Simulation summary

Task: estimate the Boltzmann equation in r²SCAN, with La's mass set to 45 result for La₂Sc₂Ga₂O (lanthanum scandium gallium oxide) (I4/mmm, #139) (temperature: 300, mass of: La, mass: 45.0) (remark: without scattering by electrons; metallic, and in good metals electrons carry most of the heat; the lattice part leaves out scattering by electrons, so may be too high).
Answer: r2SCAN lattice thermal conductivity κ_lat in the b direction at 300 K from the Boltzmann transport equation with one element's mass altered 12.60 W/mK and κ_L along c at 300 K (r2SCAN BTE, mass of one atomic species changed) 3.52 W/mK